DFT results

Crystal & Space group & Functional & Result \\
\hline
O4Sb4Se3 & Amm2 & DFT-r2SCAN & unit cell volume 418.9 Å³; number of formula units Z 2 \\
CaMg6N6Sr2 & P-31m & WC & unit cell volume (Z = 1) 211.3 Å³ \\
AgAlPd14 & Amm2 & DFT-r2SCAN & unit cell volume 479.4 Å³; number of atoms in the cell 32; volume per atom 14.98 Å³ \\
AsGeMgP & R3m & PET-OMAD-S (machine-learned potential) & unit cell volume (hexagonal axes) 282.8 Å³; number of atoms in the cell 12 \\
CuFeO3SSr2 & P4/nmm & MACE-MPA-0 (machine-learned potential) & unit cell volume (16 atoms) 246.4 Å³ \\
OsO2 & P42/mnm & DFT-PBEsol & unit cell volume 63.12 Å³; number of atoms in the cell 6 \\
Tl2MgSiSe4 & C2 & r2SCAN+rVV10 & unit cell volume (Z = 2) 455.2 Å³; volume per atom 28.45 Å³ \\
Sc6RhPd5 & Cmmm & DFT-r2SCAN & unit cell volume (Z = 2) 423.6 Å³ \\
Au2PRbSe4 & I222 & DFT-PBEsol & unit cell volume (Z = 2) 446.9 Å³ \\
Ge3SiZr5 & P63/mcm & DFT-r2SCAN & unit cell volume (Z = 2) 339.8 Å³ \\
Au2InSn & R3m & TM & unit cell volume (hexagonal axes, 12 atoms) 269.4 Å³ \\
calcite-type magnesium carbonate & - & DFT-PBE & unit cell volume (hexagonal axes) 288.5 Å³; number of atoms in the cell 30 \\
CdGaNaO4Zn & I-4 & r2SCANh+SOC & unit cell volume (Z = 2) 210.8 Å³ \\
Au2InSb & P-6m2 & PET-MAD-S 1.6 (machine-learned potential) & unit cell volume 90.59 Å³; number of atoms in the cell 4; volume per atom 22.65 Å³ \\
La2Sb & I4/mmm & PET-OMat-S (machine-learned potential) & unit cell volume 395.1 Å³; number of formula units Z 4 \\
C5Ta2Zr4 & C2/m & HSE03+SOC & unit cell volume (22 atoms) 292.7 Å³ \\